Simulation summary

## Ga1.5Y0.5O3 [C2/m], statistically disordered mixed crystal
r²SCAN results
remark: The cell didn't keep the structure that is given, since its atoms lie 0.33 Å (rms) from their sites, so its values are those of a distorted form
mixing energy per atom (ΔE_mix): 76.4 meV/atom
regular solution parameter Ω: 1.018 eV per shared site
density ρ: 5.61 g/cm^3
(V − V_Vegard)/V_Vegard: 3.5 %

## PbSe0.889S0.111 [Fm-3m], statistically disordered mixed crystal
r²SCAN+rVV10 results
mixing energy per atom (ΔE_mix): 2.2 meV/atom
regular solution parameter Ω: 0.045 eV per shared site
density ρ: 8.15 g/cm^3
(V − V_Vegard)/V_Vegard: 0.0 %

## Ca0.631Sr0.369O [Fm-3m], statistically disordered mixed crystal
r²SCAN results
mixing energy per atom (ΔE_mix): 30.8 meV/atom
regular solution parameter Ω: 0.264 eV per shared site
density ρ: 4.06 g/cm^3
(V − V_Vegard)/V_Vegard: 0.5 %

## Gd0.75Y1.25Ti2O7 [Fd-3m], statistically disordered mixed crystal
r²SCAN results
mixing energy per atom (ΔE_mix): 0.1 meV/atom
regular solution parameter Ω: 0.002 eV per shared site
density ρ: 5.59 g/cm^3
(V − V_Vegard)/V_Vegard: 0.0 %

## InN0.932Sb0.068 [P6_3mc], statistically disordered mixed crystal
r²SCAN results
mixing energy per atom (ΔE_mix): 88.6 meV/atom
regular solution parameter Ω: 2.789 eV per shared site
density ρ: 6.86 g/cm^3
(V − V_Vegard)/V_Vegard: -0.7 %

## Al0.5Ti0.5B2 [P6/mmm], random alloy
r²SCAN results
mixing energy per atom (ΔE_mix): 40.4 meV/atom
regular solution parameter Ω: 0.485 eV per shared site
density ρ: 3.86 g/cm^3
(V − V_Vegard)/V_Vegard: -0.2 %

## Ge0.633Hg0.367Te [R3m], statistically disordered mixed crystal
r²SCAN+rVV10 results
mixing energy per atom (ΔE_mix): 5.6 meV/atom
regular solution parameter Ω: 0.049 eV per shared site
density ρ: 7.49 g/cm^3
(V − V_Vegard)/V_Vegard: 0.3 %

## La3Ir0.75Nb0.25O7 [Cmcm], random alloy
r²SCAN results
mixing energy per atom (ΔE_mix): -1.9 meV/atom
regular solution parameter Ω: -0.112 eV per shared site
net spin magnetization: 0.00 Bohr magnetons per atom
density ρ: 7.15 g/cm^3
(V − V_Vegard)/V_Vegard: 0.5 %

## ZnSnSb1.792P0.208 [I-42d], statistically disordered mixed crystal
r²SCAN+rVV10 results
mixing energy per atom (ΔE_mix): 12.9 meV/atom
regular solution parameter Ω: 0.276 eV per shared site
density ρ: 5.65 g/cm^3
(V − V_Vegard)/V_Vegard: -0.1 %

## VAl0.75Pt2.25 [I4/mmm], statistically disordered mixed crystal
r²SCAN results
mixing energy per atom (ΔE_mix): -190.4 meV/atom
regular solution parameter Ω: -1.354 eV per shared site
net spin magnetization: 0.00 Bohr magnetons per atom
density ρ: 14.35 g/cm^3
(V − V_Vegard)/V_Vegard: 0.6 %

## LaTi0.625Ga0.375O3 [Pnma], random alloy
r²SCAN+U results
mixing energy per atom (ΔE_mix): 6.2 meV/atom
regular solution parameter Ω: 0.133 eV per shared site
density ρ: 6.54 g/cm^3
(V − V_Vegard)/V_Vegard: 0.3 %

## Mg0.875Ni0.125S [Fm-3m], statistically disordered mixed crystal
r²SCAN results
mixing energy per atom (ΔE_mix): 22.2 meV/atom
regular solution parameter Ω: 0.406 eV per shared site
net spin magnetization: 0.00 Bohr magnetons per atom
density ρ: 2.93 g/cm^3
(V − V_Vegard)/V_Vegard: 0.4 %